DFT results

Task: estimate the DFT-HSE06 result for BeAl2O4 (space group Pnma).
Answer: computed minimum direct band gap 8.33 eV
Experiment gives it a band gap of 9.0 eV (approximate value).

Q: What does r2SCAN+U give for MnO12S3Ti (space group R3c) (temp. 300 K)?
A: The ω at 50% κph accumulation (100 nm grains) is 57 cm^-1.